| crystal | symmetry | system | functional | remark | formation energy with the Fermi level at midgap [eV] |
|---|---|---|---|---|---|
| Ag10Si3S11 | P-1 | N incorporated on the S sublattice, 2i, frac. coords. 0.48 0.4 0.43, growth conditions minimizing the defect's E_form | r2SCAN with HSE06 band edges | - | 1.25 |
| Ca4GeN4 | P2_1/c | Al incorporated on the Ge sublattice, at the chemical potential limit most favorable to the defect | r2SCAN with HSE06 band edges | - | 0.67 |
| Ag2BeSiS4 | I-4 | Be on Si's site, in the growth that favours it most | r2SCAN with HSE06 band edges | further charges may be stable | 0.46 |
| Bi(HSeO3)(SeO3) | Cc | F on O's site, site 4a at 0.22 0.33 0.62, in the growth that favours it most | r2SCAN+rVV10 with HSE06 band edges | further charges may be stable | 1.19 |
| Y3CuGeS7 | P6_3 | Mg incorporated on the Y sublattice, at the chemical potential limit most favorable to the defect | r2SCAN with HSE06 band edges | further charges may be stable | 0.67 |
| Y3CuO6 | P-1 | interstitial Cu, in equilibrium with the phases into which the crystal would decompose | r2SCAN with HSE06 band edges | further charges may be stable | 2.16 |
| SbO(AsO4) | P2_12_12_1 | As self-interstitial, at the chemical potential limit most favorable to the defect | r2SCAN with HSE06 band edges | further charges may be stable | 1.61 |
| SrCuTeF | P4/nmm | F self-interstitial, at the chemical potential limit most favorable to the defect | r2SCAN with HSE06 band edges | - | 1.62 |